NbNiAl intermetallic (space group I4mm)
functional: DFT-r2SCAN
lightness in the CIE L*a*b* color space: 76
CIE a*: 0.00
CIELAB b*: -2
chroma in the CIE L*a*b* colour space: 2

C5CrSi3Ti (space group P3m1), +1% (0001) biaxial strain, out-of-plane dimension fixed
functional: r²SCANh
computed E_gap: 0.81 eV

zirconium tin germanide ZrSnGe (space group Cmcm)
functional: the Boltzmann equation for a metal (on r²SCAN's electron-phonon coupling, with PBEsol's spin-orbit correction)
electron MFP at room temperature (r²SCAN, incl. SOC correction if any): 8.4 nm
phonon contribution to the electrical resistivity at room temperature at the r2SCAN level, with any spin-orbit coupling (SOC) correction included: 46.05 μΩ cm
electrical resistivity of a square nanowire 8 nm wide at room temperature (r2SCAN, with any SOC correction): 60.7 μΩ cm
electron Drude lifetime τD at room temperature from r2SCAN, with spin–orbit correction if any: 12.9 fs
resistivity anisotropy ρ_max/ρ_min: 4.10
ρel-ph (T = 300 K, lowest-resistivity direction): 33.74 μΩ cm

chalcopyrite magnesium silicon nitride (space group I-42d), +1.5% uniaxial strain parallel to [110]
functional: DFT-PBEsol
computed E_gap: 3.40 eV
lab value: unstrained MgSiN2 (Pna21): band gap 5.6 eV (X-ray emission and absorption)

Ge3Mn3O15Sr4(11-20) slab (space group P6_3/m), terminated by 3 O, with SrGeO beneath
functional: DFT-r2SCAN
workfunction: 3.27 eV

magnesium copper germanide Mg2Cu3Ge (space group P6_3/mmc)
functional: DFT-r2SCAN
remark: metallic, and in good metals electrons carry most of the heat
bulk modulus divided by modulus of rigidity: 1.63
longitudinal wave speed cL: 5.62 km/s
sound velocity vT (shear mode): 3.26 km/s
Debye velocity: 3.62 km/s
Debye temperature: 442 K
κL,min: 1.1 W/(m·K)

sodium nickel protactinium selenide NaNiPaSe3 (space group Cmcm)
functional: DFT-r2SCAN
mean Bader charge on sodium atoms: 0.88 e
mean Bader charge on nickel atoms: 0.11 e
mean Bader charge on protactinium atoms: 2.04 e
mean Bader charge on selenium atoms: -1.01 e

rubidium scandium tantalum oxide Rb3ScTa2O8 (space group P-3m1)
functional: DFT-r2SCAN
formation energy from the elements: -2.87 eV atom⁻¹

yttrium gallium germanide Y4GaGe3 (space group Pmm2)
functional: DFT-r2SCAN
electron occupation of the 4d subshell per yttrium atom: 2.1
DOS-weighted average of E − EF over occupied Y 4d states: -1.97 eV
electron occupation of the 4s subshell per gallium atom: 1.1
DOS-weighted average of E − EF over occupied Ga 4s states: -6.31 eV
electron occupation of the 4p subshell per gallium atom: 2.3
DOS-weighted average of E − EF over occupied Ga 4p states: -2.17 eV

Sm3BeCrS7 (space group P63), at 300 K
functional: DFT-r2SCAN
a-axis lattice thermal conductivity of a single 100 nm grain: 1.2 W/(m·K)
lattice thermal conductivity κL of an individual 100 nm crystallite along the b axis: 1.2 W/(m·K)
intragranular κ_lat along the c axis (grain size 100 nm): 2.5 W/(m·K)

Cd3SeTe2 (space group Immm)
functional: DFT-PBEsol
volume per atom: 25.4 A^3/atom

AgAu (space group I41/amd)
functional: DFT-r2SCAN
computed E_gap: 0.00 eV